Computed values

crystal  space group  system  method  electron effective mass [m_0]
Li3NbS2Se2  No. 35  -1.6% biaxial strain in the (100) plane  SCAN  1.72
Ca3Sc3Sn2TaO14  P321  at 6 GPa  DFT (PBEsol)  0.56
K2Ac2Hf3O10  No. 139  -  r2SCAN meta-GGA  0.55
RbNa2Cd2F7  I4/mmm  -  r2SCAN meta-GGA  0.51
CO2 (carbon dioxide)  No. 136  at 2 GPa  GLLB-SC  0.91
MgHg2Zn2Te5  No. 160  R3m order with 36% unlike pairs  r2SCAN meta-GGA  0.06
LaBiIn2O6  No. 31  -  revTPSS  1.03
Ca2HgO3  No. 71  -  r2SCAN meta-GGA  0.34
Bi2O3 (bismuth oxide)  No. 137  -  r2SCAN meta-GGA  0.33
LiCuSe  F-43m  -  r2SCAN meta-GGA  0.15
NaLiSeO4  No. 216  -  r2SCAN meta-GGA  0.62
LuAlCl6  No. 5  -  r2SCAN+D3(BJ)-ATM+SOC  1.23